Computed values

ZrTiAl2 in P4/mmm by r2SCAN → conventional cell volume 71.12 Å³, number of atoms in the cell 4, volume per atom 17.78 Å³
Mg10GeBi in C2 by MACE-MPA-0 (machine-learned potential) → volume of the unit cell 549.1 Å³, number of formula units Z 2
CoIr2S4 in Fd-3m by r2SCAN → unit cell volume 966.0 Å³, number of formula units Z 8, volume per atom 17.25 Å³
Na2Cd3S6 in P-4m2 by r2SCAN+rVV10 → unit cell volume 268.3 Å³, number of formula units Z 1
Cs2GeCl5Br in I4mm by r2SCAN → cell volume (Z = 2) 565.0 Å³
Ga2CS in I-42d by PET-OMAD-S (machine-learned potential) → unit cell volume 249.8 Å³, number of formula units Z 4
HfTiSi2 in Pmc2_1 by PBE → volume of the conventional unit cell 129.1 Å³, number of formula units Z 2
InGaSbP in P4/nmm by PBEsol → volume of the unit cell 175.3 Å³, number of formula units Z 2
gallium orthotantalate (GaTaO4) in Cmmm by SevenNet-0 (machine-learned potential) → unit cell volume 134.6 Å³, number of formula units Z 2, volume per atom 11.22 Å³
WOI4 in I4/m by LDA → volume of the conventional unit cell 340.3 Å³, number of formula units Z 2
Ge2BiSb3Te8 in Pm by MACE-MPA-0 (machine-learned potential) → unit cell volume 432.4 Å³, number of atoms in the cell 14, volume per atom 30.88 Å³
Sb2Ga2SSe5 in Cm by r2SCAN+D3(BJ) → cell volume V 486.2 Å³, number of formula units Z 2